1. Y2Pt3Ge3Si2 (C2): DFT (r2SCAN) unit cell volume 717.6 Å³, number of formula units Z 4
2. Ra3U4O12 (C2/m): r²SCAN+U unit cell volume (Z = 2) 690.5 Å³
3. tetragonal GeSi3 (P-4m2, tetragonal): MACE-MPA-0 (machine-learned potential) unit cell volume 84.27 Å³, number of atoms in the cell 4, volume per atom 21.07 Å³
4. monoclinic CdSnGe2O6 (C2/c, monoclinic): MACE-MPA-0 (machine-learned potential) unit cell volume (Z = 4) 591.6 Å³, volume per atom 14.79 Å³
5. orthorhombic TiPd5Cu2 (Pbam, orthorhombic): DFT (r2SCAN) unit cell volume 225.9 Å³, number of atoms in the cell 16, volume per atom 14.12 Å³
6. tetragonal TiTa2Nb3 (P4/mmm, tetragonal): DFT (PBEsol) unit cell volume 104.2 Å³, number of formula units Z 1, volume per atom 17.37 Å³
7. Mo2Si (I4/mcm): DFT (PBEsol) unit cell volume (Z = 4) 170.9 Å³
8. Sc3MoN4 (P2/c): DFT (r2SCAN) unit cell volume 174.4 Å³, number of formula units Z 2